Computed values

Calculations on bulk Janus 2H-MoSeS with r2SCAN+rVV10 and r2SCAN yield a dimensionless Fröhlich coupling strength for electrons of 0.023, an electron polaron binding energy of 0.80 meV, a polaron effective mass m*_p (electron) of 0.61 m0, a Frohlich coupling strength for holes of 0.027, a hole polaron binding energy of 0.94 meV and a polaron-renormalised hole mass of 0.83 m0.
Calculations on ordered Ge0.5Si0.5S2 in I-4 with G0W0 with the Bethe-Salpeter equation (from r2SCAN) (remark: estimated for the indirect exciton, with the direct one at 3.86 eV) yield a calculated optical gap E_opt from G_0W_0 plus the Bethe-Salpeter equation of 3.64 eV.
Calculations on the (201) surface plane of ordered Sr0.75Ca0.25O in Cmmm with the study of adsorption in HSE06+D4 (starting from r2SCAN's structures) yield a F adsorption energy (HSE06+D4) of 0.738 eV.
With r2SCAN with HSE06 band edges, we obtain for F on O's site in Cd3ZnO4 in Pmn21 (site 2a at 0 0.83 0.14, in the growth that favours it most) (remark: Its formation energy is below zero at every Fermi level, so either the crystal takes up this defect in bulk, or a competing phase that would limit it isn't listed) an E_form (E_F at midgap) of -1.11 eV.
Calculations on the (100) surface of half-Heusler MnNiSb in F-43m (ending in Ni over MnSb) with DFT (r2SCAN) yield a vacuum work function of 3.86 eV.
Calculations on F on O's site in CaCrO4 in I41/amd with hybrid DFT (HSE06) yield a (+1/0) level relative to the valence band maximum of 1.95 eV and a (+1/0) level's depth below the conduction band minimum of 1.74 eV.
With PBEsol + SOC, we obtain for Ge5Te6 in R-3m a TCR at 300 K of 0.34 % per K, a ρ(77 K) of 13 μΩ cm, a lowest 8 nm nanowire resistivity among the three axes at 300 K of 77 μΩ cm, an electronic mean free path λ at T = 300 K weighted by contribution to the current of 3.6 nm, a transport relaxation time τ_tr (Drude model, 300 K) of 6.2 fs and a Wiedemann–Franz electronic thermal conductivity at 300 K of 12 W/m·K.
With DFT (r2SCAN), we obtain for Zr3Si (zirconium silicide) in P4_2/n (remark: without LO-TO splitting) a highest phonon wavenumber at q = 0 (without LO–TO splitting) of 337 cm⁻¹.